Calculations on the (11-20) surface of europium perchlorate (Eu(ClO₄)₃) [P6₃/m] (terminated by O over 2 O, a half-occupied layer of Cl₂O₂, 2 O, Cl, 2 O and Cl, from the bulk band edges) with hybrid DFT (HSE06) yield a surface electron affinity of 8.49 eV. Calculations on an isolated sheet of antimony sulfide (Sb₂S₃) with DFT (r2SCAN) (remark: doubtful: the cells may differ in a second way, such as a distortion that only some of them made, so their differences needn't come from the stated change) yield an electron affinity of 4.19 eV.